Computed values

a-Ga₀.₅₃Zn₀.₃₃W₀.₁₄O₁.₅₅ by r²SCAN+rVV10 (remark: a learned potential made the glass) => density 5.61 g/cm³
Pt₅Sc (space group #65) by r²SCAN => states at the Fermi level per eV per atom of its element (Sc 3d) 0.18, states at the Fermi level per eV per atom of its element (Pt 5d) 1.01
Pd₃Pt (space group #65) by r²SCAN => log moment slope with log volume 2.46
Co3Si (space group I4/mmm), (100) surface, 5.3 Å film by r²SCAN (remark: doubtful: it includes the strain energy of another functional's geometry) => surface energy 2.17 J/m2
Al₂Au₂Ba (space group #139) by r²SCAN => reflectance (450 nm) 47 %, reflectance (550 nm) 69 %, reflectance (633 nm) 69 %, reflectance (650 nm) 69 %
AuMgO₂ (space group #65) by r²SCAN => absorption of a small sphere in water (400 to 700 nm) 3.4 μm²/μm³, absorption of a small sphere in water (700 to 1350 nm) 3.0 μm²/μm³
ordered MgS₀.₅Te₀.₅ (space group #160) by GGA-PBEsol => lowest optical phonon at the zone centre (negative if imaginary) 57.67 cm⁻¹, mean lattice thermal conductivity at 300 K 8.940 W/(m K), lattice thermal conductivity across the c axis at 300 K 10.11 W/(m K), lattice thermal conductivity along the c axis at 300 K 6.595 W/(m K), mean lattice thermal conductivity at 300 K with a single isotope of each element 9.327 W/(m K)
Al₃CaLaO₇ (space group #4) by r²SCAN => mean Bader basin volume (Ca) 12.8 Å³, mean Bader basin volume (La) 18.4 Å³, mean Bader basin volume (Al) 3.5 Å³, mean Bader basin volume (O) 16.5 Å³